First-principles data

## Ca5(BO3)3F (Cm), (11-1) surface, ending in Ca2OF over O, from the bulk band edges
HSE06 results
surface EA: -0.03 eV